Simulation summary

We ran r²SCAN on cubic C4 Ta3 V1 (space group Pm-3m) and found that its bulk modulus is 318 GPa. We ran r2SCAN+U on NiHfF6 (space group R-3) and found that its bulk modulus is 15 GPa. When KMg2InP (space group P4/nmm) is calculated with r2SCAN+rVV10, the formation energy is -0.47 eV/atom. When delta-aluminum oxide hydroxide (space group Pmn2_1) is calculated with r²SCAN, the depth of the polar well is 14.9 meV per atom and the barrier to reversing the polarisation is 14.9 meV per atom.